Computed values

| compound | symmetry | theory | result |
|---|---|---|---|
| 3R-MoSe2 | - | PET-OMat-S+D3(BJ) (machine-learned potential) | conventional cell volume (hexagonal axes, 9 atoms) 177.4 Å³; volume per atom 19.71 Å³ |
| Zr6GeSb2 | P-62c | DFT-PBEsol | conventional cell volume (18 atoms) 383.1 Å³ |